Computed values

r²SCAN with spin–orbit coupling run on GeSi2As3 in C2/m, electrons (remark: The undoped crystal's own electrons and holes change the coefficient by 10 μV/K or more up to 10¹⁸ per cm³ at 900 K, and the second set's often at heavier doping and lower temperature too. Those values hang on the gap, and on giving electrons and holes the same relaxation time. r2SCAN usually makes a gap too narrow. HSE06 gives these bands a gap of 1.24 eV) finished: Seebeck coefficient at 900 K (doping 1e+18 per cm³) = -490 μV/K, Seebeck coefficient at 900 K (doping 1e+19 per cm³) = -438 μV/K, Seebeck coefficient at 900 K (doping 1e+20 per cm³) = -249 μV/K, Seebeck coefficient at 900 K (doping 1e+21 per cm³) = -99 μV/K
r²SCAN with spin–orbit coupling run on Li3VO4·8H2O in P1, holes (remark: The holes are so heavy that they may hop rather than move in bands, which the calculation assumes) finished: Seebeck coefficient at 900 K (doping 1e+18 per cm³) = 856 μV/K, Seebeck coefficient at 900 K (doping 1e+19 per cm³) = 657 μV/K, Seebeck coefficient at 900 K (doping 1e+20 per cm³) = 459 μV/K, Seebeck coefficient at 900 K (doping 1e+21 per cm³) = 258 μV/K
HSE06 with spin–orbit coupling run on Pb9TiO11 in P4, electrons finished: Seebeck coefficient at 900 K (doping 1e+18 per cm³) = -593 μV/K, Seebeck coefficient at 900 K (doping 1e+19 per cm³) = -396 μV/K, Seebeck coefficient at 900 K (doping 1e+20 per cm³) = -211 μV/K, Seebeck coefficient at 900 K (doping 1e+21 per cm³) = -77 μV/K
HSE06 with spin–orbit coupling run on monoclinic BaAsS2 in P2_1/c, monoclinic, conduction electrons finished: Seebeck coefficient at 900 K (doping 1e+18 per cm³) = -661 μV/K, Seebeck coefficient at 900 K (doping 1e+19 per cm³) = -462 μV/K, Seebeck coefficient at 900 K (doping 1e+20 per cm³) = -267 μV/K, Seebeck coefficient at 900 K (doping 1e+21 per cm³) = -95 μV/K
r²SCAN with spin–orbit coupling run on orthorhombic Au2SrP4 in Fddd, orthorhombic, conduction electrons (remark: The undoped crystal's own electrons and holes change the coefficient by 10 μV/K or more up to 10¹⁸ per cm³ at 300 K, up to 10²⁰ at 600 K and up to 10²⁰ at 900 K, and the second set's often at heavier doping and lower temperature too. Those values, of which some even have their sign reversed, hang on the gap, and on giving electrons and holes the same relaxation time. r2SCAN usually makes a gap too narrow. HSE06 gives these bands a gap of 0.45 eV) finished: Seebeck coefficient at 900 K (doping 1e+18 per cm³) = 60 μV/K, Seebeck coefficient at 900 K (doping 1e+19 per cm³) = 34 μV/K, Seebeck coefficient at 900 K (doping 1e+20 per cm³) = -158 μV/K, Seebeck coefficient at 900 K (doping 1e+21 per cm³) = -112 μV/K
r²SCAN with spin–orbit coupling run on monoclinic Ti2Bi2O7 in C2/m, monoclinic, conduction electrons finished: Seebeck coefficient at 900 K (doping 1e+18 per cm³) = -709 μV/K, Seebeck coefficient at 900 K (doping 1e+19 per cm³) = -511 μV/K, Seebeck coefficient at 900 K (doping 1e+20 per cm³) = -318 μV/K, Seebeck coefficient at 900 K (doping 1e+21 per cm³) = -147 μV/K
r²SCAN with spin–orbit coupling run on rhombohedral YKO2 in R-3m, rhombohedral, conduction electrons finished: Seebeck coefficient at 900 K (doping 1e+18 per cm³) = -694 μV/K, Seebeck coefficient at 900 K (doping 1e+19 per cm³) = -496 μV/K, Seebeck coefficient at 900 K (doping 1e+20 per cm³) = -301 μV/K, Seebeck coefficient at 900 K (doping 1e+21 per cm³) = -127 μV/K
r²SCAN with spin–orbit coupling run on monoclinic Zn4Cu2Sr9O14 in C2/m, monoclinic, conduction electrons finished: Seebeck coefficient at 900 K (doping 1e+18 per cm³) = -574 μV/K, Seebeck coefficient at 900 K (doping 1e+19 per cm³) = -376 μV/K, Seebeck coefficient at 900 K (doping 1e+20 per cm³) = -183 μV/K
r²SCAN with spin–orbit coupling run on orthorhombic YTeO6N in Cmce, orthorhombic, conduction electrons (remark: The electrons are so heavy that they may hop rather than move in bands, which the calculation assumes) finished: Seebeck coefficient at 900 K (doping 1e+18 per cm³) = -815 μV/K, Seebeck coefficient at 900 K (doping 1e+19 per cm³) = -617 μV/K, Seebeck coefficient at 900 K (doping 1e+20 per cm³) = -418 μV/K, Seebeck coefficient at 900 K (doping 1e+21 per cm³) = -217 μV/K
HSE06 with spin–orbit coupling run on Na5H7Se4O18 in P-1, electrons finished: Seebeck coefficient at 900 K (doping 1e+18 per cm³) = -564 μV/K, Seebeck coefficient at 900 K (doping 1e+19 per cm³) = -367 μV/K, Seebeck coefficient at 900 K (doping 1e+20 per cm³) = -180 μV/K
r²SCAN with spin–orbit coupling run on Heusler SnTiRu2 in Fm-3m, cubic, mobile holes (h⁺) (remark: The undoped crystal's own electrons and holes change the coefficient by 10 μV/K or more up to 10¹⁹ per cm³ at 300 K, up to 10¹⁹ at 600 K and up to 10²⁰ at 900 K, and the second set's often at heavier doping and lower temperature too. Those values hang on the gap, and on giving electrons and holes the same relaxation time. HSE06 gives these bands a gap of 0.66 eV) finished: Seebeck coefficient at 900 K (doping 1e+18 per cm³) = 74 μV/K, Seebeck coefficient at 900 K (doping 1e+19 per cm³) = 78 μV/K, Seebeck coefficient at 900 K (doping 1e+20 per cm³) = 104 μV/K
HSE06 with spin–orbit coupling run on tetragonal Li8N2Te in I4_1md, tetragonal, conduction electrons finished: Seebeck coefficient at 900 K (doping 1e+18 per cm³) = -719 μV/K, Seebeck coefficient at 900 K (doping 1e+19 per cm³) = -521 μV/K, Seebeck coefficient at 900 K (doping 1e+20 per cm³) = -324 μV/K, Seebeck coefficient at 900 K (doping 1e+21 per cm³) = -136 μV/K
r²SCAN with spin–orbit coupling run on monoclinic SiSe2 in P2_1/c, monoclinic, conduction electrons finished: Seebeck coefficient at 900 K (doping 1e+18 per cm³) = -713 μV/K, Seebeck coefficient at 900 K (doping 1e+19 per cm³) = -515 μV/K, Seebeck coefficient at 900 K (doping 1e+20 per cm³) = -317 μV/K, Seebeck coefficient at 900 K (doping 1e+21 per cm³) = -129 μV/K
r²SCAN with spin–orbit coupling run on monoclinic SnLaF7 in P2_1/c, monoclinic, mobile holes (h⁺) (remark: The holes are so heavy that they may hop rather than move in bands, which the calculation assumes) finished: Seebeck coefficient at 900 K (doping 1e+18 per cm³) = 854 μV/K, Seebeck coefficient at 900 K (doping 1e+19 per cm³) = 656 μV/K, Seebeck coefficient at 900 K (doping 1e+20 per cm³) = 458 μV/K, Seebeck coefficient at 900 K (doping 1e+21 per cm³) = 262 μV/K
HSE06 with spin–orbit coupling run on α-AlAsO4, conduction electrons finished: Seebeck coefficient at 900 K (doping 1e+18 per cm³) = -545 μV/K, Seebeck coefficient at 900 K (doping 1e+19 per cm³) = -348 μV/K, Seebeck coefficient at 900 K (doping 1e+20 per cm³) = -165 μV/K
r²SCAN with spin–orbit coupling run on cubic TaTl3S4 in I-43m, cubic, conduction electrons finished: Seebeck coefficient at 900 K (doping 1e+18 per cm³) = -669 μV/K, Seebeck coefficient at 900 K (doping 1e+19 per cm³) = -472 μV/K, Seebeck coefficient at 900 K (doping 1e+20 per cm³) = -281 μV/K, Seebeck coefficient at 900 K (doping 1e+21 per cm³) = -132 μV/K
HSE06 with spin–orbit coupling run on triclinic C6H6CdN4O4 in P-1, triclinic, mobile holes (h⁺) (remark: The holes are so heavy that they may hop rather than move in bands, which the calculation assumes) finished: Seebeck coefficient at 900 K (doping 1e+18 per cm³) = 756 μV/K, Seebeck coefficient at 900 K (doping 1e+19 per cm³) = 558 μV/K, Seebeck coefficient at 900 K (doping 1e+20 per cm³) = 359 μV/K, Seebeck coefficient at 900 K (doping 1e+21 per cm³) = 158 μV/K
HSE06 with spin–orbit coupling run on rhombohedral MoTeO6 in R-3, rhombohedral, conduction electrons finished: Seebeck coefficient at 900 K (doping 1e+18 per cm³) = -688 μV/K, Seebeck coefficient at 900 K (doping 1e+19 per cm³) = -490 μV/K, Seebeck coefficient at 900 K (doping 1e+20 per cm³) = -296 μV/K, Seebeck coefficient at 900 K (doping 1e+21 per cm³) = -127 μV/K
r²SCAN with spin–orbit coupling run on Ba5Si8O21 in C2/c, electrons finished: Seebeck coefficient at 900 K (doping 1e+18 per cm³) = -533 μV/K, Seebeck coefficient at 900 K (doping 1e+19 per cm³) = -336 μV/K, Seebeck coefficient at 900 K (doping 1e+20 per cm³) = -150 μV/K
r²SCAN with spin–orbit coupling run on tetragonal InCo2Nb2Sb in I-42d, tetragonal, conduction electrons (remark: The undoped crystal's own electrons and holes change the coefficient by 10 μV/K or more up to 10¹⁸ per cm³ at 600 K and up to 10¹⁹ at 900 K, and the second set's often at heavier doping and lower temperature too. Those values hang on the gap, and on giving electrons and holes the same relaxation time. HSE06 gives these bands a gap of 0.89 eV) finished: Seebeck coefficient at 900 K (doping 1e+18 per cm³) = -7 μV/K, Seebeck coefficient at 900 K (doping 1e+19 per cm³) = -497 μV/K, Seebeck coefficient at 900 K (doping 1e+20 per cm³) = -389 μV/K, Seebeck coefficient at 900 K (doping 1e+21 per cm³) = -203 μV/K
HSE06 with spin–orbit coupling run on cubic Bi6Sr4O19 in I23, cubic, mobile holes (h⁺) (remark: The holes are so heavy that they may hop rather than move in bands, which the calculation assumes) finished: Seebeck coefficient at 900 K (doping 1e+18 per cm³) = 626 μV/K, Seebeck coefficient at 900 K (doping 1e+19 per cm³) = 616 μV/K, Seebeck coefficient at 900 K (doping 1e+20 per cm³) = 419 μV/K, Seebeck coefficient at 900 K (doping 1e+21 per cm³) = 214 μV/K
r²SCAN with spin–orbit coupling run on Ag2HgGeTe2Se2 in Fmm2, holes (remark: The undoped crystal's own electrons and holes change the coefficient by 10 μV/K or more up to 10¹⁹ per cm³ at 300 K, up to 10²⁰ at 600 K and up to 10²⁰ at 900 K, and the second set's often at heavier doping and lower temperature too. Those values, of which some even have their sign reversed, hang on the overlap, and on giving electrons and holes the same relaxation time. r2SCAN can close a real gap. HSE06 gives these bands a gap of 0.20 eV) finished: Seebeck coefficient at 900 K (doping 1e+18 per cm³) = -47 μV/K, Seebeck coefficient at 900 K (doping 1e+19 per cm³) = -31 μV/K, Seebeck coefficient at 900 K (doping 1e+20 per cm³) = 117 μV/K, Seebeck coefficient at 900 K (doping 1e+21 per cm³) = 124 μV/K
r²SCAN with spin–orbit coupling run on chalcopyrite MgSiAs2 in I-42d, tetragonal, conduction electrons finished: Seebeck coefficient at 900 K (doping 1e+18 per cm³) = -552 μV/K, Seebeck coefficient at 900 K (doping 1e+19 per cm³) = -358 μV/K, Seebeck coefficient at 900 K (doping 1e+20 per cm³) = -199 μV/K, Seebeck coefficient at 900 K (doping 1e+21 per cm³) = -100 μV/K
r²SCAN with spin–orbit coupling run on Ge2Sb2Se5 in P-3m1, holes (remark: The undoped crystal's own electrons and holes change the coefficient by 10 μV/K or more up to 10²⁰ per cm³ at 300 K, up to 10²⁰ at 600 K and up to 10²⁰ at 900 K, and the second set's often at heavier doping and lower temperature too. Those values, of which some even have their sign reversed, hang on the overlap, and on giving electrons and holes the same relaxation time. r2SCAN can close a real gap. HSE06 gives these bands no gap) finished: Seebeck coefficient at 900 K (doping 1e+18 per cm³) = -29 μV/K, Seebeck coefficient at 900 K (doping 1e+19 per cm³) = -27 μV/K, Seebeck coefficient at 900 K (doping 1e+21 per cm³) = 40 μV/K
HSE06 with spin–orbit coupling run on orthorhombic Sr(OH)2·H2O in Pmc2_1, orthorhombic, mobile holes (h⁺) finished: Seebeck coefficient at 900 K (doping 1e+18 per cm³) = 828 μV/K, Seebeck coefficient at 900 K (doping 1e+19 per cm³) = 630 μV/K, Seebeck coefficient at 900 K (doping 1e+20 per cm³) = 432 μV/K, Seebeck coefficient at 900 K (doping 1e+21 per cm³) = 237 μV/K
HSE06 with spin–orbit coupling run on orthorhombic SnSe in Pnma, orthorhombic, mobile holes (h⁺) finished: Seebeck coefficient at 900 K (doping 1e+18 per cm³) = 594 μV/K, Seebeck coefficient at 900 K (doping 1e+19 per cm³) = 448 μV/K, Seebeck coefficient at 900 K (doping 1e+20 per cm³) = 257 μV/K, Seebeck coefficient at 900 K (doping 1e+21 per cm³) = 99 μV/K
HSE06 with spin–orbit coupling run on tetragonal Ag2SrBaSe2F2 in P4mm, tetragonal, conduction electrons finished: Seebeck coefficient at 900 K (doping 1e+18 per cm³) = -491 μV/K, Seebeck coefficient at 900 K (doping 1e+19 per cm³) = -296 μV/K, Seebeck coefficient at 900 K (doping 1e+20 per cm³) = -125 μV/K
HSE06 with spin–orbit coupling run on orthorhombic LaF3 in Pmmn, orthorhombic, mobile holes (h⁺) finished: Seebeck coefficient at 900 K (doping 1e+18 per cm³) = 865 μV/K, Seebeck coefficient at 900 K (doping 1e+19 per cm³) = 667 μV/K, Seebeck coefficient at 900 K (doping 1e+20 per cm³) = 469 μV/K, Seebeck coefficient at 900 K (doping 1e+21 per cm³) = 276 μV/K
HSE06 with spin–orbit coupling run on trigonal K3NaSe2O8, conduction electrons finished: Seebeck coefficient at 900 K (doping 1e+18 per cm³) = -556 μV/K, Seebeck coefficient at 900 K (doping 1e+19 per cm³) = -359 μV/K, Seebeck coefficient at 900 K (doping 1e+20 per cm³) = -174 μV/K
r²SCAN with spin–orbit coupling run on KSmTe2 in R-3m, holes finished: Seebeck coefficient at 900 K (doping 1e+18 per cm³) = 566 μV/K, Seebeck coefficient at 900 K (doping 1e+19 per cm³) = 373 μV/K, Seebeck coefficient at 900 K (doping 1e+20 per cm³) = 193 μV/K, Seebeck coefficient at 900 K (doping 1e+21 per cm³) = 76 μV/K
HSE06 with spin–orbit coupling run on monoclinic SiAsS3 in C2/m, monoclinic, mobile holes (h⁺) finished: Seebeck coefficient at 900 K (doping 1e+18 per cm³) = 734 μV/K, Seebeck coefficient at 900 K (doping 1e+19 per cm³) = 536 μV/K, Seebeck coefficient at 900 K (doping 1e+20 per cm³) = 338 μV/K, Seebeck coefficient at 900 K (doping 1e+21 per cm³) = 147 μV/K
r²SCAN with spin–orbit coupling run on cubic HfBa6O8 in Fm-3m, cubic, conduction electrons finished: Seebeck coefficient at 900 K (doping 1e+18 per cm³) = -602 μV/K, Seebeck coefficient at 900 K (doping 1e+19 per cm³) = -406 μV/K, Seebeck coefficient at 900 K (doping 1e+20 per cm³) = -225 μV/K, Seebeck coefficient at 900 K (doping 1e+21 per cm³) = -124 μV/K